Computed values

## HfRh8Sb2 in Immm, no. 71
r2SCAN meta-GGA results
CIELAB lightness: 82
CIE a*: 0.00
b*: 1
C*: 1